First-principles data

## CsNa2AsSe4 (I-42m)
HSE06 hybrid DFT results
cell volume per atom: 33 Å³ per atom

## Mn$_2$RuSi (F$\bar{4}$3m, no. 216)
r2SCAN meta-GGA results
compression modulus: 150 GPa

## C$_{18}$H$_{32}$Cl$_2$N$_2$O$_4$ (P$\bar{1}$, no. 2)
r2SCAN+rVV10 results
shear modulus of elasticity: 5.1 GPa
Young's modulus (Y): 13.6 GPa
Poisson's ratio σ: 0.33
ρ: 1.39 g/cm^3
bulk modulus: 12.9 GPa
universal anisotropy factor A$_U$: 3.2

## Sm$_2$O$_2$(CN$_2$) (P$\bar{3}$m1, no. 164), electrons
r2SCAN with spin–orbit coupling results
peak τ-scaled power factor σS²/τ at 300 K: 15 ×10¹⁰ W/(m K² s)
peak τ-scaled power factor σS²/τ at 600 K: 33 ×10¹⁰ W/(m K² s)
peak τ-scaled power factor σS²/τ at 900 K: 47 ×10¹⁰ W/(m K² s)

## Ti2Co2In (Cmmm)
r2SCAN meta-GGA results
unsigned quadrupole coupling constant (QCC) of Co: 64.4 MHz
highest ν$_{NQR}$(Co): 13.7 MHz
zz component of the In electric-field-gradient tensor in its principal axis system: -20.8 ×10²¹ V/m²
η$_Q$(In): 0.23
unsigned quadrupole coupling constant (QCC) of In: 388 MHz
highest ν$_{NQR}$(In): 64.3 MHz

## CoRuF$_6$ (R$\bar{3}$, no. 148), under 3 GPa pressure
r2SCAN meta-GGA results
remark: doubtful: the run may have ended in a false, metastable or unconverged electronic or spin state
wavenumber of the lowest-lying optical phonon at the Brillouin zone centre (negative if imaginary): -936.4 cm⁻¹

## AgZn(SeO$_4$)$_2$ (C2/m, no. 12)
r2SCAN meta-GGA results
computed E$_g$: 0.5 eV

## Ta$_2$Mn$_3$Al (P6$_3$/mmc, no. 194)
r2SCAN meta-GGA results
real part of the dielectric function at 633 nm: 1.6
imaginary part of the dielectric function at 633 nm: 29

## LaCoRhSi$_2$ (I$\bar{4}$m2, no. 119)
r2SCAN meta-GGA results
zz component of the La electric-field-gradient tensor in its principal axis system: -6.64 ×10²¹ V/m²
η$_Q$(La): 0.06
unsigned quadrupole coupling constant (QCC) of La: 33.1 MHz
highest ν$_{NQR}$(La): 7.09 MHz
zz component of the Co electric-field-gradient tensor in its principal axis system: -1.39 ×10²¹ V/m²
η$_Q$(Co): 0.05

## Ag3Co3Se5S (Cm)
MACE-MPA-0+D3(BJ) (machine-learned potential) results
frequency of the highest optical mode at Γ in the computed cell: 296.0 cm⁻¹

## DyOF (R-3m)
r2SCAN meta-GGA results
mean on-site force constant Φ$_{ii}$ of Dy: 246 N/m
mean on-site force constant Φ$_{ii}$ of O: 195 N/m
mean on-site force constant Φ$_{ii}$ of F: 102 N/m

## BaSr(O2)2 (C2/m)
HSE06 hybrid DFT results
clamped-ion dielectric permittivity ε(∞): 3.11
n: 1.76
optical anisotropy Δn: 0.100
sub-bandgap reflectance: 0.076
electronic part of the polarisability (α$_{el}$): 9.21 Å³ per formula unit

## ZrIn$_2$Ga (P4/mmm, no. 123)
DFT (PBEsol) results
density of states N(E) averaged over approximately E$_F$ ± 0.2 eV: 0.393 states/eV per atom
Fermi-surface average of v$_F$: 6.529 10⁵ m/s
Hill-averaged shear modulus G$_H$: 43.69 GPa
modulus of elasticity (Hill average): 113.0 GPa
stiffness matrix element C11: 148.3 GPa
stiffness matrix element C12: 65.33 GPa

## Ba$_2$LaNpS$_6$ (P2$_1$/c, no. 14)
r2SCAN+rVV10 results
average electron effective mass: 47.00 mₑ

## NaAgZn2Br6 (C2/c)
r2SCAN+rVV10 results
cell volume per atom: 28 Å³ per atom

## rhombohedral CdUO$_4$
r2SCAN meta-GGA results
number of electrons in occupied 4d states per Cd atom: 10
occupied Cd 4d band centre relative to the VBM: -6.32 eV
number of electrons in occupied 6d states per U atom: 1.6
occupied U 6d band centre relative to the VBM: -3.48 eV
number of electrons in occupied 5f states per U atom: 2.5
occupied U 5f band centre relative to the VBM: -1.60 eV